First-principles data

Compound  Symmetry  Method  Result
NbMoS4  #10  DFT-LDA  unit cell volume (Z = 1) 105.5 Å³
Ti4MnSe8  #12  PET-OMat-S (machine-learned potential)  unit-cell volume 550.6 Å³; number of atoms in the cell 26; volume per atom 21.18 Å³
HfNb2Fe6Sn3  #71  r2SCAN meta-GGA  cell volume (24 atoms) 363.4 Å³; volume per atom 15.14 Å³
NaAg2NbTe4  #42  DFT-LDA  unit-cell volume 1039 Å³; number of formula units Z 4; volume per atom 32.47 Å³
PdAu2Bi3  #160  r2SCAN meta-GGA  volume of the unit cell (hexagonal axes) 443.0 Å³; number of formula units Z 3
IrPt7Si8  #6  MACE-MPA-0 (machine-learned potential)  unit cell volume (16 atoms) 241.6 Å³; volume per atom 15.10 Å³
hafnium disilicide (HfSi2)  #225  AM05  unit cell volume 235.2 Å³; number of atoms in the cell 12; volume per atom 19.60 Å³
Hg3SeTe2  #156  GGA-PBEsol  volume of the conventional unit cell 196.3 Å³; number of atoms in the cell 6